Simulation summary

Formula & Space group & Method & Volume of the conventional unit cell [Å³] & Number of formula units Z \\
\hline
indium gallium aluminum nitride (InGaAl2N4) & P-6m2 & PET-OMAD-S+D3(BJ) (machine-learned potential) & 90.75 & 1 \\